First-principles data

- BiTeCl [No. 186]: r²SCAN+rVV10 density 6.23 g/cm³, energy above competing phases -27 meV/atom, cohesive energy 2.84 eV/atom
- Ca$_{3}$Mg$_{3}$Sb$_{4}$ [No. 156]: r2SCAN density 3.77 g/cm³, cohesive energy 3.11 eV/atom
- K$_{2}$NiCr$_{9}$S$_{16}$ [No. 2]: r2SCAN density 3.59 g/cm³, energy above competing phases 14 meV/atom, cohesive energy 4.11 eV/atom
- Ca$_{2}$AuSb [No. 63]: r²SCAN+rVV10 density 5.60 g/cm³, energy above competing phases 163 meV/atom, cohesive energy 3.63 eV/atom, states at Fermi level 0.31 per eV per atom
- RhOsO$_{4}$ [No. 65]: r2SCAN density 9.37 g/cm³, cohesive energy 5.27 eV/atom, states at Fermi level 0.115 per eV per atom
- B2 MnHg: PBE density 11.78 g/cm³, energy above competing phases 308 meV/atom, cohesive energy 1.73 eV/atom, states at Fermi level 0.58 per eV per atom
- Li$_{4}$CoMn$_{2}$N$_{3}$ [No. 5]: r²SCAN+rVV10 density 3.30 g/cm³, energy above competing phases 195 meV/atom, cohesive energy 3.69 eV/atom
- ZnTe, +1.6% isotropic strain within the (001) plane: PBEsol density 5.673 g/cm³, mean distance to the nearest neighbour 2.638 Å, shortest distance from Te to its first shell of neighbours 2.638 Å, longest distance from Te to its first shell of neighbours 2.638 Å, strain normal to the (001) plane -1.869 %; vs experiment: unstrained ZnTe (F-43m): density 5.7 g/cm³ (300 K)
- K3SnS3 [C2/m]: r²SCAN+rVV10 density 2.61 g/cm³, energy above competing phases 17 meV/atom, cohesive energy 3.41 eV/atom
- Na$_{3}$YBi$_{2}$ [No. 164]: r²SCAN+rVV10 density 5.80 g/cm³, energy above competing phases 78 meV/atom, cohesive energy 2.77 eV/atom
- LaNiBi [F-43m]: r2SCAN density 8.96 g/cm³, energy above competing phases 115 meV/atom, cohesive energy 4.38 eV/atom
- Rb$_{4}$Au$_{2}$Te [No. 139]: r2SCAN density 4.86 g/cm³, cohesive energy 2.40 eV/atom